Calculated properties

V2CrZn (P4/mmm); r²SCAN; resistivity times mean free path along worst axis 54.7 ×10⁻¹⁶ Ω m²
monoclinic BaO₈Te₃ (C2/c), p-type transport; r²SCAN with spin–orbit coupling; Seebeck coefficient at 300 K (doping 1e+18 per cm³) 673 μV/K; Seebeck coefficient at 300 K (doping 1e+19 per cm³) 475 μV/K; Seebeck coefficient at 300 K (doping 1e+20 per cm³) 281 μV/K; Seebeck coefficient at 300 K (doping 1e+21 per cm³) 108 μV/K
hexagonal Cd₃Si₅Sr₄ (P6̄m2); r²SCAN; bulk modulus 49 GPa
monoclinic Cu₈K₃S₄Te₂ (C2/m); r²SCAN; states at Fermi level with spin-orbit coupling 0.27 per eV per atom